Calculations on Er on Dy's site in DyPS4 (space group I41/acd) (site 8b at 0 0.25 0.12, in the growth that favours it most) with r2SCAN with HSE06 band edges (remark: further charges may be stable) yield a defect formation energy of the 0 charge state for E_F at the valence band edge of 0.08 eV.
Calculations on La2Mg (space group I4/mmm) with r²SCAN yield a Fermi-level density of states of 0.69 per eV per atom.
With HSE, we obtain for K2NiF4-type Ca2GeO4 ((100) in-plane biaxial strain of +1.5%, no out-of-plane cell relaxation) a mean nearest-neighbour (NN) spacing of 2.009 angstrom, a distance from calcium to the closest atom in its first coordination shell of 2.318 angstrom and a maximum first-shell bond length around calcium of 2.665 angstrom.
Calculations on Li2PdH2 (space group I4/mmm) with r²SCAN yield an α_s (opaque sample) of 48 %, a hyperbolic bandwidth of 1.44 eV and a mean imaginary part of the interband dielectric function from 800 to 2500 nm of 22.
With r2SCAN+rVV10, we obtain for melt-quenched amorphous 82.7TiO2-11.7Nb2O5-5.6GeO2 (mol%) (remark: a learned potential made the glass) a gravimetric density of 4.008 g cm⁻³, an elastic modulus of 109.866 GPa, an average number of nearest neighbors per cation of 5.526, an average bond length of 1.930 angstrom and a formation energy of -3.101 eV per atom.
With r²SCAN, we obtain for MgPt6Sb (space group Fm-3m) an ε_2 at 0.5 eV excluding the intraband (Drude) term of 33, an ε_2 at 0.75 eV excluding the intraband (Drude) term of 34, an ε_2 at 1 eV excluding the intraband (Drude) term of 32, an ε_2 at 1.25 eV excluding the intraband (Drude) term of 25, an ε_2 at 1.5 eV excluding the intraband (Drude) term of 23 and an ε_2 at 2 eV excluding the intraband (Drude) term of 27.
Calculations on Mn2FeAlC (space group P4/mmm) with r²SCAN yield a free-carrier plasma frequency of 2.09 eV, a root-mean-square Fermi velocity of 2.50 ×10⁵ m/s, a ρλ of 29.7 ×10⁻¹⁶ Ω m², a smallest principal plasma frequency of 2.07 eV, a maximum plasma frequency of 2.12 eV and a resistivity–mean free path product along the best axis of 27.7 ×10⁻¹⁶ Ω m².
Calculations on Tl(NH3)2Br (space group C2/c) with r2SCAN+rVV10 yield a N–H nearest-neighbor distance of 1.01 angstrom, a H–Br nearest-neighbor distance of 2.59 angstrom and a Tl–N nearest-neighbor distance of 2.60 angstrom.
Calculations on NH4GaBP2O8(OH) (space group P2_1/c) with r²SCAN yield an energy above the ground-state hull of 0.0 meV/atom, an energy of cohesion of 4.85 eV per atom and a volumetric mass density of 2.79 g cm⁻³.
With r2SCAN+rVV10, we obtain for the interface between V(110) and S-terminated Ti2SC(0001) (211 MAX type) an interfacial cleavage energy of 3.77 J m⁻², a work of adhesion (limited to the metal's work of cohesion) of 3.77 J m⁻², a Young's contact angle of 73.1 deg and an interfacial distance of 1.75 angstrom.
With r²SCAN, we obtain for Ca2ScSbO6 (space group P21/c) a √⟨u_a²⟩ of Sb at 298 K of 0.051 angstrom, a root mean square displacement (RMSD) of Sb along the crystallographic b axis at 298 K of 0.050 angstrom, a root-mean-square displacement of antimony along the c axis at 298 K of 0.050 angstrom, a √⟨u_a²⟩ of O at 298 K of 0.078 angstrom, a root mean square displacement (RMSD) of O along the crystallographic b axis at 298 K of 0.079 angstrom and a root-mean-square displacement of oxygen along the c axis at 298 K of 0.080 angstrom.
With r²SCAN, we obtain for Ba2Zn3Ge5 (space group Ibam) an electric field gradient V_zz at Ba of 3.00 ×10²¹ V/m², an electric field gradient asymmetry η at the barium nucleus of 0.52, a size of the Ba NMR quadrupolar coupling C_Q of 17.1 MHz and a highest-frequency Ba NQR line of 8.95 MHz.
Calculations on LaPd2GeP (space group I4mm) with r²SCAN yield a La 5d PDOS at E_F (states/eV/La atom) of 0.48, a La 4f PDOS at E_F (states/eV/La atom) of 0.088, a Pd 4d PDOS at E_F (states/eV/Pd atom) of 0.27, a Ge 4s PDOS at E_F (states/eV/Ge atom) of 0.038, a Ge 4p PDOS at E_F (states/eV/Ge atom) of 0.43 and a P 3p PDOS at E_F (states/eV/P atom) of 0.18.
Calculations on p-type transport in LiLa2VO6 (space group P-1) with HSE06+SOC yield a S (900 K, doping 1e+18 cm⁻³) of 819 μV K⁻¹, a S (900 K, doping 1e+19 cm⁻³) of 620 μV K⁻¹, a S (900 K, doping 1e+20 cm⁻³) of 422 μV K⁻¹ and a S (900 K, doping 1e+21 cm⁻³) of 223 μV K⁻¹.
With r²SCAN, we obtain for NbCuGa (space group Amm2) a n(Ga 4p) per atom summed over filled states of 2.4 and a normalized first moment of the occupied Ga 4p projected density of states about E_F of -3.85 eV.
Calculations on PdPtAl (space group P6_3/mmc) with r²SCAN yield a hyperbolic bandwidth of 0.00 eV and a mean imaginary part of the interband dielectric function from 800 to 2500 nm of 26.